Computed values

LaYAl₂ in #225 was studied in RPA@r2SCAN (remark: doubtful: it includes the strain energy of another functional's geometry), where its total-energy difference E − E_P4/mmm equals 6.19 meV atom⁻¹.